{"formula": "ordered Mg0.75Zn0.25Ga", "sg": "C2/m", "xc": "r²SCAN", "wavelength of the reflectance dip [nm]": 690, "reflectivity at the bottom of the spectral dip [%]": 72}
{"formula": "CaAg3Ge2", "sg": "Immm", "xc": "r²SCAN", "wavelength of the reflectance dip [nm]": 720, "reflectivity at the bottom of the spectral dip [%]": 41}
{"formula": "GdPdPtIn", "sg": "P63mc", "xc": "r²SCAN", "wavelength of the reflectance dip [nm]": 430, "reflectivity at the bottom of the spectral dip [%]": 39}
{"formula": "intermetallic V3Cr8Al", "sg": "P3m1", "xc": "r²SCAN", "wavelength of the reflectance dip [nm]": 630, "reflectivity at the bottom of the spectral dip [%]": 61}
{"formula": "ordered BaAg2Sb0.5As1.5", "sg": "P-4m2", "xc": "r²SCAN", "wavelength of the reflectance dip [nm]": 660, "reflectivity at the bottom of the spectral dip [%]": 24}
{"formula": "ScTiNiIr", "sg": "F-43m", "xc": "r²SCAN", "wavelength of the reflectance dip [nm]": 480, "reflectivity at the bottom of the spectral dip [%]": 38}
{"formula": "intermetallic ScTiCoNi", "sg": "F-43m", "xc": "r²SCAN", "wavelength of the reflectance dip [nm]": 490, "reflectivity at the bottom of the spectral dip [%]": 42}
{"formula": "LuRhGe (lutetium rhodium germanide)", "sg": "Pnma", "xc": "r²SCAN", "wavelength of the reflectance dip [nm]": 620, "reflectivity at the bottom of the spectral dip [%]": 42}